* Sc3Pd2Al4 (space group C2/m): DFT (r2SCAN) plasma energy 2.82 eV, rms band velocity at the Fermi level 3.54 ×10⁵ m/s, ρ0 × λ 23.6 ×10⁻¹⁶ Ω m², ħω_p,min 2.49 eV, maximum plasma frequency 3.18 eV, ρ × λ (best axis) 20.8 ×10⁻¹⁶ Ω m²
* Hf₄Ni₂PSb (space group Pm): DFT (r2SCAN) plasma energy 2.83 eV, rms band velocity at the Fermi level 2.96 ×10⁵ m/s, ρ0 × λ 20.2 ×10⁻¹⁶ Ω m², ħω_p,min 1.66 eV, maximum plasma frequency 4.02 eV, ρ × λ (best axis) 11.1 ×10⁻¹⁶ Ω m²
* C₂Cl₃La₆N (space group C2/m): DFT (r2SCAN) plasma energy 3.28 eV, rms band velocity at the Fermi level 4.73 ×10⁵ m/s, ρ0 × λ 23.7 ×10⁻¹⁶ Ω m², ħω_p,min 1.24 eV, maximum plasma frequency 3.92 eV, ρ × λ (best axis) 16.8 ×10⁻¹⁶ Ω m²
* Cu2CrTe4 (space group I-42m): r2SCAN+rVV10 plasma energy 1.90 eV, rms band velocity at the Fermi level 3.05 ×10⁵ m/s, ρ0 × λ 43.4 ×10⁻¹⁶ Ω m², ħω_p,min 0.99 eV, maximum plasma frequency 2.22 eV, ρ × λ (best axis) 32.0 ×10⁻¹⁶ Ω m²
* NiPtTa (space group Ama2): DFT (r2SCAN) plasma energy 3.90 eV, rms band velocity at the Fermi level 4.71 ×10⁵ m/s, ρ0 × λ 16.0 ×10⁻¹⁶ Ω m², ħω_p,min 3.59 eV, maximum plasma frequency 4.09 eV, ρ × λ (best axis) 14.4 ×10⁻¹⁶ Ω m²
* ZrTiSbP (space group P-6m2): DFT (r2SCAN) plasma energy 2.19 eV, rms band velocity at the Fermi level 3.40 ×10⁵ m/s, ρ0 × λ 38.1 ×10⁻¹⁶ Ω m², ħω_p,min 1.93 eV, maximum plasma frequency 2.31 eV, ρ × λ (best axis) 33.5 ×10⁻¹⁶ Ω m²
* Cu₄Ge₂Y (space group P4₂/mnm): DFT (r2SCAN) plasma energy 4.00 eV, rms band velocity at the Fermi level 5.13 ×10⁵ m/s, ρ0 × λ 16.9 ×10⁻¹⁶ Ω m², ħω_p,min 3.28 eV, maximum plasma frequency 5.14 eV, ρ × λ (best axis) 10.9 ×10⁻¹⁶ Ω m²
* LaCuAsO (space group P4/nmm): DFT (r2SCAN) plasma energy 3.33 eV, rms band velocity at the Fermi level 4.56 ×10⁵ m/s, ρ0 × λ 20.7 ×10⁻¹⁶ Ω m², ħω_p,min 0.84 eV, maximum plasma frequency 4.04 eV, ρ × λ (best axis) 14.2 ×10⁻¹⁶ Ω m²
* Au₃Sb₂Sn₂ (space group C2/m): r2SCAN+rVV10 plasma energy 5.66 eV, rms band velocity at the Fermi level 8.94 ×10⁵ m/s, ρ0 × λ 14.5 ×10⁻¹⁶ Ω m², ħω_p,min 4.31 eV, maximum plasma frequency 6.58 eV, ρ × λ (best axis) 11.2 ×10⁻¹⁶ Ω m²
* CInMgSc₂ (space group P4/mmm): DFT (r2SCAN) plasma energy 4.01 eV, rms band velocity at the Fermi level 4.75 ×10⁵ m/s, ρ0 × λ 15.5 ×10⁻¹⁶ Ω m², ħω_p,min 3.79 eV, maximum plasma frequency 4.11 eV, ρ × λ (best axis) 14.9 ×10⁻¹⁶ Ω m²
* Ni₁₂SbSn₃ (space group P4/mmm): DFT (r2SCAN) plasma energy 2.16 eV, rms band velocity at the Fermi level 3.01 ×10⁵ m/s, ρ0 × λ 33.1 ×10⁻¹⁶ Ω m², ħω_p,min 1.86 eV, maximum plasma frequency 2.30 eV, ρ × λ (best axis) 28.7 ×10⁻¹⁶ Ω m²
* Hf₄Ru₅V (space group P4/mmm): DFT (r2SCAN) plasma energy 2.91 eV, rms band velocity at the Fermi level 4.18 ×10⁵ m/s, ρ0 × λ 28.6 ×10⁻¹⁶ Ω m², ħω_p,min 2.77 eV, maximum plasma frequency 2.98 eV, ρ × λ (best axis) 26.7 ×10⁻¹⁶ Ω m²
* AgCoLa₂N (space group P4/mmm): DFT (r2SCAN) plasma energy 3.21 eV, rms band velocity at the Fermi level 3.67 ×10⁵ m/s, ρ0 × λ 19.0 ×10⁻¹⁶ Ω m², ħω_p,min 2.84 eV, maximum plasma frequency 3.85 eV, ρ × λ (best axis) 12.9 ×10⁻¹⁶ Ω m²
* AgP₂Y (space group P4/nmm): DFT (r2SCAN) plasma energy 5.01 eV, rms band velocity at the Fermi level 9.99 ×10⁵ m/s, ρ0 × λ 21.8 ×10⁻¹⁶ Ω m², ħω_p,min 1.03 eV, maximum plasma frequency 6.10 eV, ρ × λ (best axis) 14.8 ×10⁻¹⁶ Ω m²
* CeIrSi (space group P2₁3): DFT (r2SCAN) plasma energy 1.75 eV, rms band velocity at the Fermi level 2.19 ×10⁵ m/s, ρ0 × λ 40.1 ×10⁻¹⁶ Ω m²
* BaZnInSn2 (space group I-4m2): DFT (r2SCAN) plasma energy 4.12 eV, rms band velocity at the Fermi level 8.98 ×10⁵ m/s, ρ0 × λ 28.1 ×10⁻¹⁶ Ω m², ħω_p,min 1.93 eV, maximum plasma frequency 4.86 eV, ρ × λ (best axis) 21.1 ×10⁻¹⁶ Ω m²
* Ir₄Mn₃Ni (space group Pmmm): DFT (r2SCAN) plasma energy 4.40 eV, rms band velocity at the Fermi level 4.12 ×10⁵ m/s, ρ0 × λ 11.9 ×10⁻¹⁶ Ω m², ħω_p,min 3.89 eV, maximum plasma frequency 4.95 eV, ρ × λ (best axis) 9.65 ×10⁻¹⁶ Ω m²
* Ru₃Ta₄V (space group Pmmm): DFT (r2SCAN) plasma energy 3.70 eV, rms band velocity at the Fermi level 3.96 ×10⁵ m/s, ρ0 × λ 16.0 ×10⁻¹⁶ Ω m², ħω_p,min 2.67 eV, maximum plasma frequency 4.27 eV, ρ × λ (best axis) 11.6 ×10⁻¹⁶ Ω m²
* Bi4Au3O12 (space group Im-3): DFT (r2SCAN) plasma energy 2.29 eV, rms band velocity at the Fermi level 4.57 ×10⁵ m/s, ρ0 × λ 43.1 ×10⁻¹⁶ Ω m²
* GeIrLa (space group I4₁md): DFT (r2SCAN) plasma energy 2.34 eV, rms band velocity at the Fermi level 3.65 ×10⁵ m/s, ρ0 × λ 34.5 ×10⁻¹⁶ Ω m², ħω_p,min 2.34 eV, maximum plasma frequency 2.35 eV, ρ × λ (best axis) 31.1 ×10⁻¹⁶ Ω m²
* GaHfMn (space group P6₃/mmc): DFT (r2SCAN) plasma energy 2.24 eV, rms band velocity at the Fermi level 2.77 ×10⁵ m/s, ρ0 × λ 30.3 ×10⁻¹⁶ Ω m², ħω_p,min 1.61 eV, maximum plasma frequency 3.15 eV, ρ × λ (best axis) 16.4 ×10⁻¹⁶ Ω m²
* CaOsSi (space group P4/nmm): DFT (r2SCAN) plasma energy 2.48 eV, rms band velocity at the Fermi level 3.52 ×10⁵ m/s, ρ0 × λ 29.5 ×10⁻¹⁶ Ω m², ħω_p,min 1.11 eV, maximum plasma frequency 2.93 eV, ρ × λ (best axis) 21.5 ×10⁻¹⁶ Ω m²
* Tl3ScCr2Se6 (space group C2/m): DFT (r2SCAN) plasma energy 0.56 eV, rms band velocity at the Fermi level 2.75 ×10⁵ m/s, ρ0 × λ 477 ×10⁻¹⁶ Ω m², ħω_p,min 0.38 eV, maximum plasma frequency 0.71 eV, ρ × λ (best axis) 308 ×10⁻¹⁶ Ω m²
* CrRuGa (space group I4mm): DFT (r2SCAN) plasma energy 3.69 eV, rms band velocity at the Fermi level 3.51 ×10⁵ m/s, ρ0 × λ 13.1 ×10⁻¹⁶ Ω m², ħω_p,min 2.74 eV, maximum plasma frequency 4.08 eV, ρ × λ (best axis) 10.8 ×10⁻¹⁶ Ω m²